DFT results

compound & symmetry & theory & remark & result \\
\hline
Bi$_2$GaAlO$_6$ & Pm, monoclinic & r2SCAN+rVV10 & - & total magnetic moment per formula unit 0.00 μB \\
V$_4$Si & P4$_2$/m, tetragonal & r2SCAN & the magnetic order is undecided & net moment 0.2 μB/formula unit \\
Fe$_3$PbTe$_2$ & P6$_3$/mmc, hexagonal & HSE03 & another spin order may be lower & magnetic moment 9.07 μB per formula unit \\
U$_5$N$_4$S & R$\bar{3}$m, rhombohedral & r2SCAN & the magnetic order is undecided & total magnetic moment 2.49 μB per formula unit \\
1T-ZrS$_2$ & - & r2SCAN+rVV10 & - & net moment per formula unit 0.00 μB \\
HfTaC & P3m1, trigonal & rev-vdW-DF2 & - & magnetic moment 0.00 μB/formula unit \\
tetragonal SrRuO$_3$ & I4/mcm, tetragonal & r2SCAN & - & total magnetic moment 2.01 μB per formula unit \\
CsCuWS4 & I-4 & PBE & - & total spin moment 0.00 μB/formula unit \\
LaCoAg & Pmma, orthorhombic & r2SCAN & - & magnetic moment per formula unit 0.00 μB \\
HfTiMoCo & P4mm, tetragonal & r2SCAN & other calculations of this phase find no net moment & total magnetic moment per formula unit 0.50 μB \\
HgPt$_4$Te$_3$ & Pm, monoclinic & r2SCAN-L & - & net magnetic moment per f.u. 0.00 Bohr magnetons \\
Eu(OH)Cl & P6$_3$mc, hexagonal & PBE & - & total magnetization 7.0 μB per formula unit \\